Computed values

Crystal  Space group  System  Method  Remark  Electron work function [eV]
AgCu2SbTe4  I-42m  (001) slab, outermost layer 2 Te, subsurface 2 Cu  r²SCAN+rVV10  -  5.1
Sc2InN3  Pmmn  (001) slab, slab thickness = 9.6 Å  BEEF-vdW  -  4.7
Pb2Se5  P1  (100) slab, outermost layer Se, subsurface Pb  r²SCAN+rVV10  -  4.7
Y10Ge3Sb3  P-62m  (0001) slab, outermost layer 2 Y, subsurface Y3Ge3  DFT-r2SCAN  -  2.5
ScTi2PtN  I4/mcm  (100) surface, 8.5 Å film  DFT-r2SCAN  -  3.0
Ti3Cu  P4/mmm  (102) slab  DFT-r2SCAN  -  4.3
Ho2Cu2In  P4/mbm  (100) slab, outermost layer Ho, subsurface Cu  DFT-r2SCAN  -  3.2
RbSc2B2O2  P-6m2  (0001) slab  DFT-r2SCAN  -  2.6
Cr6PdGa4  I4/mmm  (001) slab  DFT-r2SCAN  -  4.1
Pt5Cu6Zn  Immm  (001) slab, slab thickness = 17.1 Å  DFT-PBEsol  -  5.3
Ga2PAs  R-3m  (0001) slab, slab thickness = 13.0 Å  r²SCAN+rVV10  -  4.3
MgTiAuAg  F-43m  (110) surface, 9.1 Å film  r²SCAN+rVV10  -  4.2
AlB2PAs2  Imm2  (100) slab, slab thickness = 5.3 Å  DFT-PBEsol  doubtful  5.3
AuAgIn  I4mm  (110) surface, 7.6 Å film  DFT-HSE06  -  4.5
CaAu3Ga  Pa-3  (100) slab, outermost layer Au, subsurface CaGa  DFT-r2SCAN  -  3.7
YFe3Si2  P6/mmm  (11-22) slab  DFT-r2SCAN  -  3.9
ReNi  P4/mmm  (201) slab, treated as non-magnetic  DFT-r2SCAN  -  5.0
Hf3Se2  P63/mmc  (10-12) surface  r²SCAN+rVV10  -  3.6
BeCdSn2As4  I-42m  (110) slab, outermost layer a half layer of As, subsurface BeCdAs2  r²SCAN+rVV10  -  4.9
CaScB4  P6/mmm  (11-20) slab, slab thickness = 4.8 Å  DFT-HSE06  -  3.3
Ti5Si3B  P63/mcm  (21-30) surface  DFT-r2SCAN  -  4.5
PaRhAl5  P4/mmm  (112) slab  DFT-r2SCAN  -  4.1
Ba2IrO4  I4/mmm  (101) slab, outermost layer a half layer of Ba, subsurface O  DFT-r2SCAN  -  1.6
LiYGa4  P-6m2  (10-10) slab, outermost layer 2 Ga, subsurface 2 Ga  DFT-r2SCAN  -  4.3